{"compound": "Hf3Ru2Cu", "space_group": "P4/mmm", "method": "HSE06", "density of states within about 0.2 eV of the Fermi energy [states/eV per atom]": 0.379}